Simulation summary

With GGA-PBE, we obtain for Mn6Au8Zn15 (Fm-3m) a volume of the conventional unit cell (116 atoms) of 1895 Å³.
With r2SCAN meta-GGA, we obtain for tetragonal ZnTeO₄ (I4̄) a volume of the conventional unit cell of 235.4 Å³ and a number of atoms in the cell of 12.